Simulation summary

CsRbMgF4 in I4mm
functional: r²SCAN
hole effective mass in the ab plane: 2.0 m₀
effective mass of holes in the c direction: 45 m₀

thortveitite-type In2Ge2O7 in C2/m, Ge 3d core level, reference: germanium, in space group 227
functional: r²SCAN
core-level binding energy referenced to the VBM: 28.29 eV
XPS chemical shift: -1.07 eV
ΔBE (initial-state contribution): -2.21 eV
screening contribution to the core-level shift: 1.14 eV

Sr2CdAs2 in Cmc21
functional: r2SCAN+rVV10 shifted to the HSE06 gap
index of refraction for a-polarized light (589 nm): 3.59
refractive index along the b axis at 589 nm: 3.63
n_c(589 nm): 3.47

SnMgAsP in I2_12_12_1, #24
functional: HSE06 with spin–orbit coupling
thermopower S (undoped, a direction, 900 K): -566 μV/K
b-axis Seebeck coefficient α_b (undoped, T = 900 K): -582 μV/K
intrinsic c-axis thermopower at 900 K: -552 μV/K

Bi2CuSbS5 in Cmc21
functional: r2SCAN shifted to the HSE06 gap
theoretical onset energy in excess of the band gap E_g: 0.16 eV
photon energy hν at the 10 per micron onset of direct absorption: 2.15 eV
direct optical absorption coefficient α at λ = 589 nm: 8.6 per μm
ideal solar cell efficiency for a 0.5 μm thick absorber with direct absorption only: 28.6 %

Zn4Au4Ag3 in P-1, #2
functional: r²SCAN
ρ × λ (worst axis): 14.1 ×10⁻¹⁶ Ω m²

GaCuSeS in Cc, #9, hole carriers
functional: HSE06 with spin–orbit coupling
S at carrier concentration 1e+18 cm⁻³ and T = 300 K: 459 μV/K
S at carrier concentration 1e+19 cm⁻³ and T = 300 K: 272 μV/K
S at carrier concentration 1e+20 cm⁻³ and T = 300 K: 136 μV/K
S at carrier concentration 1e+21 cm⁻³ and T = 300 K: 64 μV/K

Sn2CoO5 in Cmcm, #63
functional: r2SCAN+U
electron DOS mass m_de: 0.29 m₀
effective density of states in the conduction band at 300 K: 3.8e+18 cm⁻³
gap to the next-higher conduction band in the same spin channel: 2.02 eV
effective mass (holes): 5.2 m₀
valence band DOS mass: 8.8 m₀
effective DOS N_v (T = 300 K): 6.6e+20 cm⁻³

MgO in Fm-3m, interstitial Ag
functional: DD-RSH-CAM
remark: further charges may be stable
zero-phonon line for electron capture in charge state +2: 6.61 eV
reorganization energy for electron capture by the q = +2 defect: 1.49 eV
mean energy of the phonons coupled to electron capture by a center of charge +2: 71 meV
classical barrier for electron capture by multiphonon emission at a center of charge +2: 4.40 eV
PL band maximum ħω_max for radiative capture of a CBM electron in charge state +2: 5.12 eV
emission FWHM at 300 K for electron capture in charge state +2: 0.82 eV

CoPt9Zn2 in P4/mmm
functional: r²SCAN
Fermi-level density of states g(E_F) in the presence of SOC: 0.76 per eV per atom
SOC-corrected cohesive energy: 4.76 eV/atom

Ba3AsP in P2_1/c, #14
functional: r2SCAN+rVV10
average volume per atom: 37.1 Å³ per atom

Ti4Mg2CN in P-3m1, #164
functional: r²SCAN
electric field gradient V_zz at Mg: -2.07 ×10²¹ V/m²
Mg quadrupolar asymmetry parameter η_Q: 0.00
Mg quadrupolar coupling magnitude: 9.95 MHz
highest ν_NQR(Mg): 2.98 MHz
electric field gradient V_zz at C: 0.27 ×10²¹ V/m²
C quadrupolar asymmetry parameter η_Q: 0.00

MgCoBO4 in Pnma, F on O's site, site 8d at 0.15 0.54 0.28
functional: r2SCAN with HSE06 band edges
emission bandwidth at 300 K for hole capture by a center of charge 0: 0.65 eV

ZnLiSbO4 in I-4, #82
functional: GGA-PBEsol
bulk modulus: 45 GPa

Ag2SiS3 in P2_1/c, #14
functional: r²SCAN
Ag rms displacement from equilibrium along a, ⟨u_a²⟩^(1/2), at 298 K: 0.177 Å
rms displacement of Ag along the b axis at 298 K: 0.170 Å
√⟨u_c²⟩ of Ag at 298 K: 0.228 Å
Si rms displacement from equilibrium along a, ⟨u_a²⟩^(1/2), at 298 K: 0.111 Å
rms displacement of Si along the b axis at 298 K: 0.109 Å
√⟨u_c²⟩ of Si at 298 K: 0.123 Å

AlPt2MgBa in I-4m2, #119
functional: DFT-LDA
electronic DOS in a window of about ±0.2 eV centered on the Fermi energy: 0.447 states/eV per atom

AuPtNb2 in P4/mmm, #123
functional: PET-OMat-S (machine-learned potential)
remark: without LO-TO splitting
top zone-centre optical mode: 216 cm^-1

CdZnCs2As2 in P-4m2, #115
functional: M11-L
effective mass of electrons: 0.22 m₀

Ir3Sc4 in R-3m, #166, (0001) slab, 7.3-Å-thick slab
functional: HSE
theoretical bandgap: 0.00 eV

Ag2SeO3 in P2_1/c, #14, V_O defect, defect on 4e at 0.31, 0.22, 0.81, at the chemical potentials of the phases the host would decompose to
functional: r2SCAN with HSE06 band edges
remark: further charges may be stable; From another starting structure this defect rearranged the whole cell, so a lower form exists, its energies are upper limits, and its levels may be wrong
formation energy at the VBM for charge state +2: -0.96 eV
formation energy at the VBM for charge state +1: 0.07 eV
formation energy at the VBM for charge state 0: 1.54 eV

In2ZnSe2S2 in P-42m, #111
functional: r2SCAN+rVV10
formation energy: -0.77 eV/atom

BaAg2Cs2Cl6 in C2/m, #12
functional: r2SCAN+rVV10
distance to the convex hull: 87 meV atom⁻¹
energy of cohesion: 3.48 eV/atom
ρ: 3.72 g/cm³

spinel Sc2MgSe4, Co_Mg defect, in the growth environment that most promotes this defect
functional: r2SCAN with HSE06 band edges
defect formation energy at mid-gap: 0.22 eV

KGeWO5 in C2/c, #15
functional: r2SCAN+U
maximum integrated spin magnetization within an atomic sphere: 0.44 μB
ΔE (lowest non-altermagnetic order minus lowest altermagnetic order): -15 meV per magnetic atom

AlF3(01-12)/cubic NbN(100) interface
functional: r2SCAN+rVV10
remark: this method missed its lab check
cross-plane DC dielectric constant of the film: 4.87

MoBaO3 in C222_1, #20
functional: r2SCAN+U and PBEsol+U
remark: signs depend on the cell's orientation
piezoelectric matrix element e14 (stress-charge form): 0.10 C m⁻²
piezoelectric matrix element e25 (stress-charge form): 0.31 C m⁻²
piezoelectric matrix element e36 (stress-charge form): 0.10 C m⁻²

Au2CaP in Cm, #8
functional: GGA-PBEsol
lowest zone-center optical phonon frequency (negative if imaginary): 47.12 cm^-1

MnCuSbS4 in Imma, #74
functional: r²SCAN
net magnetization: 0.56 Bohr magnetons per atom

Ir4PrSr in F-43m, #216
functional: linear response in r2SCAN
electron-phonon mass enhancement parameter λ: 2.13

Al5Ag4Ni in P3m1, #156
functional: EAM (force field)
remark: doubtful: it relaxed to a cell whose proportions differ from the given one's by over 8%
average volume per atom: 16.3 Å³ per atom

Au2BaSiTe3Se in P1, #1
functional: GGA-PBEsol
remark: without LO-TO splitting
top zone-centre optical mode: 375 cm^-1

NiCuO2 in C2/m, #12, (100) slab, 7.2-Å-thick slab
functional: GGA-PBEsol
γ_surf: 0.78 J/m^2